Calculated properties

r2SCAN+rVV10 run on triclinic C7H4N3OTl (space group P-1) finished: electron mass 13° off the [1−11] direction = 1.8 mₑ, electron mass 34° off the a-axis = 2.5 mₑ, electron mass 28° off the [1−1−1] direction = 5.8 mₑ
r2SCAN+rVV10 run on ZrSn2Br8 (space group C2/m) finished: electron mass 23° off the [101] direction = 0.44 mₑ, electron m* (∥ b) = 3.7 mₑ, electron mass 11° off the [10−1] direction = 4.1 mₑ
r2SCAN+rVV10 run on triclinic C7H7NO5S (space group P-1) finished: effective electron mass at 14° to the b* axis = 3.0 mₑ, electron mass 12° off the a-axis = 9.0 mₑ
r²SCAN run on orthorhombic Rb4Cd2PbGe (rubidium cadmium lead germanide) (space group Amm2) finished: conduction-band effective mass along a = 0.35 mₑ, electron m* (∥ b) = 0.53 mₑ, electron mass parallel to the c-axis = 1.1 mₑ
r2SCAN+rVV10 run on monoclinic KSr2ScCl8 (potassium strontium scandium chloride) (space group P2/m) finished: electron mass 13° off the a-axis = 11 mₑ, electron effective mass in a direction tilted 13 degrees from the perpendicular to the ab plane = 17 mₑ
r2SCAN+rVV10 run on monoclinic Tl2PbPuCl8 (thallium lead plutonium chloride) (space group P2/m) finished: electron mass 2° off the [101] direction = 18 mₑ
r²SCAN run on hexagonal Ba7SiO4(BO3)3Br (space group P6_3mc) finished: electron mass m* in the basal (ab) plane = 1.7 mₑ, electron mass parallel to the c-axis = 1.8 mₑ
r²SCAN run on monoclinic K2SiO2(NH2)2 (space group P2_1/c) finished: electron mass 6° off the [10−1] direction = 0.50 mₑ, me* perpendicular to that axis = 0.48 mₑ